{"compound": "PbFCl-type SmOCl", "method": "r2SCAN", "remark": "4f levels left out", "pressure derivative of the band gap [meV/GPa]": -50.0, "calculated dE_g/d ln V [eV]": 4.17, "calculated direct-gap volume deformation potential a_V [eV]": 4.17, "hydrostatic bulk modulus [GPa]": 83.5}
{"compound": "Li2ReCl6", "space_group": "R-3", "method": "r2SCAN+rVV10", "pressure derivative of the band gap [meV/GPa]": -61.0, "calculated dE_g/d ln V [eV]": 1.06, "calculated direct-gap volume deformation potential a_V [eV]": 0.86, "logarithmic derivative of the magnetic moment with respect to volume": 0.06, "hydrostatic bulk modulus [GPa]": 17.5}
{"compound": "AgAlS2", "space_group": "P3m1", "method": "r2SCAN", "pressure derivative of the band gap [meV/GPa]": 36.7, "calculated dE_g/d ln V [eV]": -3.08, "calculated direct-gap volume deformation potential a_V [eV]": -2.86, "hydrostatic bulk modulus [GPa]": 83.9}
{"compound": "triclinic BaCu(SO4)2", "space_group": "P-1", "method": "r2SCAN", "pressure derivative of the band gap [meV/GPa]": -50.9, "calculated dE_g/d ln V [eV]": 2.61, "calculated direct-gap volume deformation potential a_V [eV]": 2.60, "logarithmic derivative of the magnetic moment with respect to volume": 0.04, "hydrostatic bulk modulus [GPa]": 51.2}
{"compound": "Sr2CeThAs4", "space_group": "P2/m", "method": "r2SCAN+rVV10", "pressure derivative of the band gap [meV/GPa]": 11.3, "calculated dE_g/d ln V [eV]": -0.72, "calculated direct-gap volume deformation potential a_V [eV]": -1.12, "hydrostatic bulk modulus [GPa]": 63.4}
{"compound": "MnIn2Zr2S6", "space_group": "C2/m", "method": "r2SCAN", "pressure derivative of the band gap [meV/GPa]": -175, "calculated dE_g/d ln V [eV]": 6.66, "calculated direct-gap volume deformation potential a_V [eV]": 2.68, "logarithmic derivative of the magnetic moment with respect to volume": 0.04, "hydrostatic bulk modulus [GPa]": 38.1}
{"compound": "AgN3O4", "space_group": "Pbca", "method": "r2SCAN", "pressure derivative of the band gap [meV/GPa]": -38.0, "calculated dE_g/d ln V [eV]": 0.64, "calculated direct-gap volume deformation potential a_V [eV]": 0.64, "hydrostatic bulk modulus [GPa]": 16.9}
{"compound": "CoRe2O8·4H2O", "space_group": "P-1", "method": "r2SCAN+U+rVV10", "pressure derivative of the band gap [meV/GPa]": -105, "calculated dE_g/d ln V [eV]": 2.02, "calculated direct-gap volume deformation potential a_V [eV]": 2.03, "logarithmic derivative of the magnetic moment with respect to volume": -0.02, "hydrostatic bulk modulus [GPa]": 19.2}
{"compound": "Ca3Be2(HPO4)2(PO4)2·4H2O", "space_group": "P-1", "method": "r2SCAN", "pressure derivative of the band gap [meV/GPa]": 113, "calculated dE_g/d ln V [eV]": -6.40, "calculated direct-gap volume deformation potential a_V [eV]": -5.74, "hydrostatic bulk modulus [GPa]": 56.5}
{"compound": "rhombohedral CaBi2HfO6", "space_group": "R3", "method": "r2SCAN", "pressure derivative of the band gap [meV/GPa]": -11.2, "calculated dE_g/d ln V [eV]": 0.73, "calculated direct-gap volume deformation potential a_V [eV]": 0.90, "hydrostatic bulk modulus [GPa]": 65.5}
{"compound": "cubic AlCr5Se8", "space_group": "F-43m", "method": "r2SCAN", "pressure derivative of the band gap [meV/GPa]": 8.7, "calculated dE_g/d ln V [eV]": -0.67, "calculated direct-gap volume deformation potential a_V [eV]": -1.22, "logarithmic derivative of the magnetic moment with respect to volume": 0.35, "hydrostatic bulk modulus [GPa]": 77.4}
{"compound": "orthorhombic Ba2PdO3", "space_group": "Immm", "method": "r2SCAN", "pressure derivative of the band gap [meV/GPa]": -0.6, "calculated dE_g/d ln V [eV]": 0.06, "calculated direct-gap volume deformation potential a_V [eV]": -1.85, "hydrostatic bulk modulus [GPa]": 94.8}
{"compound": "garnet-type Ca3In2Ge3O12", "method": "r2SCAN", "pressure derivative of the band gap [meV/GPa]": 41.7, "calculated dE_g/d ln V [eV]": -5.42, "calculated direct-gap volume deformation potential a_V [eV]": -5.42, "hydrostatic bulk modulus [GPa]": 130}
{"compound": "monoclinic CuPtWO6", "space_group": "Pc", "method": "r2SCAN", "pressure derivative of the band gap [meV/GPa]": -12.7, "calculated dE_g/d ln V [eV]": 2.60, "calculated direct-gap volume deformation potential a_V [eV]": 2.55, "logarithmic derivative of the magnetic moment with respect to volume": -0.03, "hydrostatic bulk modulus [GPa]": 205}
{"compound": "orthorhombic Zn2Ti2SnO7", "space_group": "Cmcm", "method": "r2SCAN", "pressure derivative of the band gap [meV/GPa]": -34.0, "calculated dE_g/d ln V [eV]": 1.91, "hydrostatic bulk modulus [GPa]": 56.2}
{"compound": "tetragonal K3TlBr4", "space_group": "I4/mmm", "method": "r2SCAN+rVV10", "pressure derivative of the band gap [meV/GPa]": -139, "calculated dE_g/d ln V [eV]": 2.61, "calculated direct-gap volume deformation potential a_V [eV]": 2.55, "hydrostatic bulk modulus [GPa]": 18.8}
{"compound": "monoclinic SbB3O6", "space_group": "C2", "method": "r2SCAN", "pressure derivative of the band gap [meV/GPa]": -45.1, "calculated dE_g/d ln V [eV]": 1.82, "hydrostatic bulk modulus [GPa]": 40.4}
{"compound": "trigonal SnGeSiO6", "space_group": "P312", "method": "r2SCAN", "pressure derivative of the band gap [meV/GPa]": 58.7, "calculated dE_g/d ln V [eV]": -14.4, "calculated direct-gap volume deformation potential a_V [eV]": -14.0, "hydrostatic bulk modulus [GPa]": 245}
{"compound": "tetragonal BaNi2S3", "space_group": "P41212", "method": "r2SCAN", "pressure derivative of the band gap [meV/GPa]": 40.3, "calculated dE_g/d ln V [eV]": -2.37, "hydrostatic bulk modulus [GPa]": 58.9}
{"compound": "triclinic C16H23NO8", "space_group": "P1", "method": "r2SCAN+rVV10", "pressure derivative of the band gap [meV/GPa]": -81.6, "calculated dE_g/d ln V [eV]": 0.94, "calculated direct-gap volume deformation potential a_V [eV]": 0.97, "hydrostatic bulk modulus [GPa]": 11.5}
{"compound": "monoclinic Ca3Ce2ThN6", "space_group": "C2/m", "method": "r2SCAN", "pressure derivative of the band gap [meV/GPa]": 1.4, "calculated dE_g/d ln V [eV]": -0.18, "calculated direct-gap volume deformation potential a_V [eV]": -1.02, "hydrostatic bulk modulus [GPa]": 129}
{"compound": "monoclinic Mg3Hf2TiN6", "space_group": "C2/m", "method": "r2SCAN", "pressure derivative of the band gap [meV/GPa]": -4.7, "calculated dE_g/d ln V [eV]": 0.95, "calculated direct-gap volume deformation potential a_V [eV]": 0.07, "hydrostatic bulk modulus [GPa]": 200}